First-principles data

| Formula | Space group | Case | Theory | Lowest optical phonon at the zone centre (negative if imaginary) [cm⁻¹] |
|---|---|---|---|---|
| tetragonal Ti2Ru3Al | P4/mmm, No. 123 | (001) biaxial strain, ε∥ = +3.6%, ε⊥ = 0 | DFT-r2SCAN | 100.7 |
| tetragonal Pd4Ag5 | I4/mmm, No. 139 | - | DFT-PBEsol | 109.5 |
| trigonal Mg6Ir2Rh | P-3m1, No. 164 | - | DFT-HSE06 | 69.75 |
| monoclinic Ba3MoO6 | C2/m, No. 12 | - | HISS+SOC | 69.22 |
| trigonal ordered Rb0.5K2.5P | P3m1, No. 156 | +1.5% isotropic strain within the (0001) plane | DFT-r2SCAN | 48.62 |
| tetragonal Ag2CuSnS4 | I-42m, No. 121 | - | PET-OMat-S (machine-learned potential) | 55.27 |
| rhombohedral In5NP4 | R3m, No. 160 | uniaxially strained by -3% along [0001] | DFT-r2SCAN | 37.17 |
| cubic ZrPtNi4 | F-43m, No. 216 | 5 GPa | MACE-MPA-0 (machine-learned potential) | 108.7 |